compound; symmetry; case; method; result
AgBO₂; Cc, monoclinic; substitutional F on the O site (F_O), 4a site (0.26, 0.14, 0.73), in equilibrium with the host's decomposition products; r2SCAN with HSE06 band edges; "E_f(q = +1, EF = E_VBM) 1.04 eV; E_f(q = -1, EF = E_VBM) 3.37 eV"
ordered Ga₀.₈₇₅Al₀.₁₂₅As; F-43m, cubic; -; DFT-r2SCAN; "mean Bader basin volume V_Bader of Ga 16.7 Å³; mean Bader basin volume V_Bader of Al 7.4 Å³; mean Bader basin volume V_Bader of As 30.0 Å³"
RhSnV₆; Pm-3, cubic; -; DFT-r2SCAN; compression modulus 163 GPa
Ga₄GeRu₂Zn; P4₂/m, tetragonal; temperature: 600, bands: hse06, carriers: holes, doping: 19; phonons at Γ and the response to a field (r2SCAN); "static relative permittivity supplied to AMSET 36.1; effective energy of the polar optical phonons 27 meV"